Simulation summary

Ru₆AgNi in P6̄m2
functional: MACE-MPA-0 (machine-learned potential)
unit cell volume (8 atoms): 110.4 Å³

Ba2HfVS6 in Fm-3m
functional: r²SCAN
volume of the conventional unit cell: 922.0 Å³
number of formula units Z: 4
volume per atom: 23.05 Å³

Ba₂RuTaO₆ in P4/mmm
functional: MACE-MPA-0 (machine-learned potential)
unit cell volume: 140.2 Å³
number of atoms in the cell: 10

Mg3Pd2 in P4/mbm
functional: r²SCAN
cell volume (Z = 2): 175.2 Å³

Zn₃InAlSe₅S in R3
functional: PET-OMat-S (machine-learned potential)
conventional cell volume (hexagonal axes): 820.3 Å³
number of formula units Z: 3

ZrSnS₄ in P2₁/m
functional: DFT-LDA
unit cell volume (12 atoms): 256.9 Å³

LaPdAs in Cmcm
functional: GGA-PBEsol
unit-cell volume (Z = 4): 259.9 Å³

Au2GeSTe2 in P3m1
functional: HSE
unit cell volume (Z = 1): 132.9 Å³